Calculated properties

Within r2SCAN+U, CaCrF6 (R-3, rhombohedral) is found to have a square root of the per-axis mean-square displacement (MSD) of Ca at 298 K of 0.135 angstrom, a square root of the per-axis mean-square displacement (MSD) of Cr at 298 K of 0.118 angstrom and a square root of the per-axis mean-square displacement (MSD) of F at 298 K of 0.164 angstrom.
Within r2SCAN, K2NaRuF6 (P21/c, monoclinic) is found to have a square root of the per-axis mean-square displacement (MSD) of K at 298 K of 0.154 angstrom, a square root of the per-axis mean-square displacement (MSD) of Na at 298 K of 0.105 angstrom, a square root of the per-axis mean-square displacement (MSD) of Ru at 298 K of 0.085 angstrom and a square root of the per-axis mean-square displacement (MSD) of F at 298 K of 0.153 angstrom.
KBeP3O9 (P212121, orthorhombic) was studied in r2SCAN, where its square root of the per-axis mean-square displacement (MSD) of K at 298 K equals 0.149 angstrom, its square root of the per-axis mean-square displacement (MSD) of Be at 298 K equals 0.093 angstrom, its square root of the per-axis mean-square displacement (MSD) of P at 298 K equals 0.087 angstrom and its square root of the per-axis mean-square displacement (MSD) of O at 298 K equals 0.116 angstrom.